1. Sr8MgAu2 (C2/m, no. 12): r2SCAN convex hull distance ΔE_hull 59 meV per atom, cohesive energy Ec 2.37 eV per atom, N(EF) 0.86 per eV per atom, bare linear specific-heat coefficient γb 22.3 mJ/(mol K²), ρ 4.09 g/cm3, formation energy E_f calculated with spin–orbit coupling (SOC) -0.288 eV per atom
2. Cu3(PF6)F6 (Im-3m, no. 229): r2SCAN convex hull distance ΔE_hull 56 meV per atom, cohesive energy Ec 3.70 eV per atom, N(EF) 0.52 per eV per atom, bare linear specific-heat coefficient γb 19.7 mJ/(mol K²), ρ 3.52 g/cm3
3. Ho3Ni6Si2 (Im-3m): r2SCAN convex hull distance ΔE_hull 0.0 meV per atom, N(EF) 0.25 per eV per atom, bare linear specific-heat coefficient γb 6.6 mJ/(mol K²), ρ 9.19 g/cm3
4. SrIrZnGa2 (P4/mmm): r2SCAN convex hull distance ΔE_hull 87 meV per atom, cohesive energy Ec 3.68 eV per atom, N(EF) 0.58 per eV per atom, bare linear specific-heat coefficient γb 6.85 mJ/(mol K²), ρ 7.27 g/cm3, formation energy E_f calculated with spin–orbit coupling (SOC) -0.460 eV per atom
5. HfNiPt2 (P4/mmm): r2SCAN convex hull distance ΔE_hull 0.0 meV per atom, cohesive energy Ec 6.56 eV per atom, N(EF) 0.11 per eV per atom, bare linear specific-heat coefficient γb 1.00 mJ/(mol K²), ρ 17.33 g/cm3, formation energy E_f calculated with spin–orbit coupling (SOC) -0.950 eV per atom
6. BaPd2Au (R-3m, no. 166): r2SCAN convex hull distance ΔE_hull 0.0 meV per atom, cohesive energy Ec 4.04 eV per atom, N(EF) 0.28 per eV per atom, bare linear specific-heat coefficient γb 2.60 mJ/(mol K²), ρ 10.67 g/cm3, formation energy E_f calculated with spin–orbit coupling (SOC) -0.623 eV per atom
7. ScIrGa5 (P4/mmm, no. 123): r2SCAN convex hull distance ΔE_hull 0.0 meV per atom, cohesive energy Ec 4.17 eV per atom, N(EF) 0.29 per eV per atom, bare linear specific-heat coefficient γb 4.83 mJ/(mol K²), ρ 8.18 g/cm3, formation energy E_f calculated with spin–orbit coupling (SOC) -0.548 eV per atom
8. LaNi3Ga2 (P6/mmm): r2SCAN convex hull distance ΔE_hull 13 meV per atom, cohesive energy Ec 4.43 eV per atom, N(EF) 0.54 per eV per atom, bare linear specific-heat coefficient γb 7.68 mJ/(mol K²), ρ 8.08 g/cm3